Calculated properties

AgZn2GaS4 in I-42m
functional: HISS
calculated band gap by HISS: 3.25 eV
calculated excess of the least direct gap over the band gap by HISS: 0.00 eV